Simulation summary

## IrKRbCsBr6 (space group F-43m, No. 216)
PBE0-1/3 results
volume of the unit cell (40 atoms): 1411 Å³

## Mg3STe2 (space group C2/m, No. 12)
PET-OMat-S (machine-learned potential) results
volume of the unit cell: 568.5 Å³
number of formula units Z: 4
volume per atom: 23.69 Å³